DFT results

[r2SCAN] AgAuNb2S4 (P-3m1): volume of the unit cell (8 atoms) = 151.6 Å³
[r²SCAN+rVV10] ZrMo2O7 (P2_1/c): cell volume (80 atoms) = 937.6 Å³
[SevenNet-l3i5 (machine-learned potential)] BaNiRhGe2 (I-4m2) (remark: doubtful: it relaxed to a cell whose proportions differ from the given one's by over 8%): cell volume = 213.9 Å³, number of atoms in the cell = 10, volume per atom = 21.39 Å³
[r²SCAN+rVV10] Li2SrMo6Se6S2 (P1): unit cell volume (17 atoms) = 331.3 Å³